CrInF$_{4}$ [C2/m, no. 12] by r²SCAN+U+rVV10 → avg. Bader vol. (In) 29.9 Å^3, avg. Bader vol. (Cr) 7.6 Å^3, avg. Bader vol. (F) 14.5 Å^3
Ga$_{2}$Zn$_{9}$Y$_{3}$ [Immm, no. 71] by DFT (r2SCAN) → avg. Bader vol. (Y) 16.0 Å^3, avg. Bader vol. (Zn) 17.9 Å^3, avg. Bader vol. (Ga) 19.2 Å^3
Sn$_{6}$AuPd$_{3}$ [R$\bar{3}$m, no. 166] by DFT (r2SCAN) → avg. Bader vol. (Pd) 20.4 Å^3, avg. Bader vol. (Au) 24.7 Å^3, avg. Bader vol. (Sn) 22.7 Å^3
InZn$_{2}$Mg$_{6}$ [Immm, no. 71] by DFT (r2SCAN) → avg. Bader vol. (Mg) 9.4 Å^3, avg. Bader vol. (Zn) 38.8 Å^3, avg. Bader vol. (In) 53.0 Å^3